Calculated properties

With r²SCAN+U+rVV10, we obtain for CsRbCo2Br8 (P-1) a Rb quadrupolar coupling constant C_Q (absolute value) of 3.25 MHz, a frequency of the uppermost Rb NQR line of 1.63 MHz, an EFG V_zz (Co) of 15.6 ×10²¹ V/m², an EFG asymmetry parameter η at the Co site of 0.13, a Co quadrupolar coupling constant C_Q (absolute value) of 158 MHz and a frequency of the uppermost Co NQR line of 33.8 MHz. With r²SCAN+rVV10, we obtain for BaThTe4 (C2/m) a Th quadrupolar coupling constant C_Q (absolute value) of 751 MHz and a frequency of the uppermost Th NQR line of 200 MHz. With DFT (r2SCAN), we obtain for Ba2InSn8 (P-1) an In quadrupolar coupling constant C_Q (absolute value) of 309 MHz and a frequency of the uppermost In NQR line of 50.7 MHz. With DFT (r2SCAN), we obtain for Ca2Mg2Cu (Ibam) a Mg quadrupolar coupling constant C_Q (absolute value) of 2.81 MHz, a frequency of the uppermost Mg NQR line of 0.835 MHz, an EFG V_zz (Cu) of 3.07 ×10²¹ V/m², an EFG asymmetry parameter η at the Cu site of 0.48, a Cu quadrupolar coupling constant C_Q (absolute value) of 16.3 MHz and a frequency of the uppermost Cu NQR line of 8.47 MHz. Calculations on HfNiP2 (P4/nmm) with DFT (r2SCAN) yield a Ni quadrupolar coupling constant C_Q (absolute value) of 12.1 MHz and a frequency of the uppermost Ni NQR line of 6.04 MHz. With DFT (r2SCAN), we obtain for Mg3Ni4Ga (I4/mmm) a Ga quadrupolar coupling constant C_Q (absolute value) of 2.79 MHz and a frequency of the uppermost Ga NQR line of 1.40 MHz. Calculations on Pd8CuAs2 (Cm) with DFT (r2SCAN) yield an As quadrupolar coupling constant C_Q (absolute value) of 30.3 MHz and a frequency of the uppermost As NQR line of 17.1 MHz. Calculations on ZrPd2Au6 (C2/m) with DFT (r2SCAN) yield a Pd quadrupolar coupling constant C_Q (absolute value) of 69.3 MHz and a frequency of the uppermost Pd NQR line of 20.8 MHz. Calculations on Zr3RuGa3Ge2 (P-62m) with DFT (r2SCAN) yield a Ru quadrupolar coupling constant C_Q (absolute value) of 23.6 MHz, a frequency of the uppermost Ru NQR line of 7.08 MHz, an EFG V_zz (Ga) of -9.64 ×10²¹ V/m², an EFG asymmetry parameter η at the Ga site of 0.18, a Ga quadrupolar coupling constant C_Q (absolute value) of 39.8 MHz and a frequency of the uppermost Ga NQR line of 20.0 MHz. With DFT (r2SCAN), we obtain for Sr2PdAlO6 (I4/m) an Al quadrupolar coupling constant C_Q (absolute value) of 1.28 MHz and a frequency of the uppermost Al NQR line of 0.383 MHz. Calculations on TlAg2MoCl6 (R-3) with r²SCAN+U+rVV10 yield a Mo quadrupolar coupling constant C_Q (absolute value) of 0.027 MHz, a frequency of the uppermost Mo NQR line of 0.008 MHz, an EFG V_zz (Cl) of 7.92 ×10²¹ V/m², an EFG asymmetry parameter η at the Cl site of 0.18, a Cl quadrupolar coupling constant C_Q (absolute value) of 15.6 MHz and a frequency of the uppermost Cl NQR line of 7.86 MHz. Calculations on Sr2Pd3AlGe4 (P-4m2) with DFT (r2SCAN) yield an Al quadrupolar coupling constant C_Q (absolute value) of 3.83 MHz and a frequency of the uppermost Al NQR line of 1.15 MHz. With r²SCAN+U, we obtain for LiAc2FeO6 (Fm-3m) an O quadrupolar coupling constant C_Q (absolute value) of 5.31 MHz and a frequency of the uppermost O NQR line of 1.59 MHz. Calculations on Rb2MgH3F (Immm) with DFT (r2SCAN) yield a Mg quadrupolar coupling constant C_Q (absolute value) of 5.58 MHz, a frequency of the uppermost Mg NQR line of 1.67 MHz, an EFG V_zz (F) of 4.73 ×10²¹ V/m² and an EFG asymmetry parameter η at the F site of 0.14. With DFT (r2SCAN), we obtain for MgMn2Pd5 (I4/mmm) a Mn quadrupolar coupling constant C_Q (absolute value) of 7.90 MHz and a frequency of the uppermost Mn NQR line of 2.37 MHz. With r²SCAN+rVV10, we obtain for C11H14BrNO3S (P-1) a S quadrupolar coupling constant C_Q (absolute value) of 9.19 MHz, a frequency of the uppermost S NQR line of 4.61 MHz, an EFG V_zz (Br) of 74.0 ×10²¹ V/m², an EFG asymmetry parameter η at the Br site of 0.14, a Br quadrupolar coupling constant C_Q (absolute value) of 552 MHz and a frequency of the uppermost Br NQR line of 277 MHz. Calculations on YPdCuGa2 (I-4m2) with DFT (r2SCAN) yield a Cu quadrupolar coupling constant C_Q (absolute value) of 1.82 MHz, a frequency of the uppermost Cu NQR line of 0.909 MHz, an EFG V_zz (Ga) of -2.41 ×10²¹ V/m², an EFG asymmetry parameter η at the Ga site of 0.93, a Ga quadrupolar coupling constant C_Q (absolute value) of 9.97 MHz and a frequency of the uppermost Ga NQR line of 5.65 MHz. Calculations on BaCoP2O7 (P-1) with r²SCAN+U yield a Co quadrupolar coupling constant C_Q (absolute value) of 89.8 MHz and a frequency of the uppermost Co NQR line of 18.2 MHz. With r²SCAN+rVV10, we obtain for KInSiSe3 (P-1) an In quadrupolar coupling constant C_Q (absolute value) of 155 MHz, a frequency of the uppermost In NQR line of 25.4 MHz, an EFG V_zz (Si) of 1.92 ×10²¹ V/m² and an EFG asymmetry parameter η at the Si site of 0.88. Calculations on KAl2(PO4)2F·4H2O (Pba2) with r²SCAN+rVV10 yield an Al quadrupolar coupling constant C_Q (absolute value) of 1.89 MHz, a frequency of the uppermost Al NQR line of 0.532 MHz, an EFG V_zz (P) of -0.73 ×10²¹ V/m², an EFG asymmetry parameter η at the P site of 0.33, an EFG V_zz (F) of 8.75 ×10²¹ V/m² and an EFG asymmetry parameter η at the F site of 0.28. Calculations on Hf2ZrBi (P4/mmm) with DFT (r2SCAN) yield a Zr quadrupolar coupling constant C_Q (absolute value) of 55.8 MHz, a frequency of the uppermost Zr NQR line of 16.7 MHz, an EFG V_zz (Bi) of 13.4 ×10²¹ V/m², an EFG asymmetry parameter η at the Bi site of 0.00, a Bi quadrupolar coupling constant C_Q (absolute value) of 137 MHz and a frequency of the uppermost Bi NQR line of 22.8 MHz. Calculations on K2NaIBr6 (P-1) with r²SCAN+rVV10 yield a Na quadrupolar coupling constant C_Q (absolute value) of 1.89 MHz, a frequency of the uppermost Na NQR line of 0.968 MHz, an EFG V_zz (I) of -146 ×10²¹ V/m², an EFG asymmetry parameter η at the I site of 0.21, an I quadrupolar coupling constant C_Q (absolute value) of 2432 MHz and a frequency of the uppermost I NQR line of 724 MHz. Calculations on Y2CoZn (Amm2) with DFT (r2SCAN) yield a Zn quadrupolar coupling constant C_Q (absolute value) of 17.3 MHz and a frequency of the uppermost Zn NQR line of 4.75 MHz. Calculations on Li4Cu2GaGe (P-4m2) with DFT (r2SCAN) yield a Ga quadrupolar coupling constant C_Q (absolute value) of 5.54 MHz, a frequency of the uppermost Ga NQR line of 2.77 MHz, an EFG V_zz (Ge) of 2.31 ×10²¹ V/m², an EFG asymmetry parameter η at the Ge site of 0.00, a Ge quadrupolar coupling constant C_Q (absolute value) of 11.0 MHz and a frequency of the uppermost Ge NQR line of 1.83 MHz.